{"compound": "YFe5P3", "space_group": "#62", "method": "r²SCAN", "states at the Fermi level [per eV per atom]": 0.46}
{"compound": "Sr2PdAlO6", "space_group": "I4/m", "method": "HSE", "sizes of the largest moments within atomic spheres (Pd) [μB]": 0.20, "sizes of the largest moments within atomic spheres (O) [μB]": 0.17}
{"compound": "NaBiCdO4", "space_group": "#74", "method": "r²SCAN", "electron mass (along a) [m_e]": 0.37, "electron mass (along c) [m_e]": 0.41, "electron mass (along b) [m_e]": 0.49}
{"compound": "AgNb2Se4", "space_group": "#156", "method": "r2SCAN+rVV10", "resistivity times mean free path along worst axis [×10⁻¹⁶ Ω m²]": 65.9}
{"compound": "MgSn(BO3)2", "space_group": "#148", "system": "fluorine on the oxygen site (F_O), defect formation energy minimized over growth conditions", "method": "r2SCAN with HSE06 band edges", "formation energy with Fermi level in mid gap [eV]": 0.88}
{"compound": "Y5Ni2Te2(001) surface", "space_group": "#63", "system": "spin-unpolarized", "method": "r²SCAN", "surface energy [J/m²]": 0.57}
{"compound": "Ti10Ge3Sb3", "space_group": "P-62m", "method": "r²SCAN", "density [g/cm³]": 6.33}
{"compound": "Pr2O2S", "space_group": "P-3m1", "system": "at 300 K", "method": "r²SCAN", "lattice thermal conductivity within one 100 nm grain (a) [W/(m K)]": 9.0, "lattice thermal conductivity within one 100 nm grain (b) [W/(m K)]": 9.0, "lattice thermal conductivity within one 100 nm grain (c) [W/(m K)]": 4.7}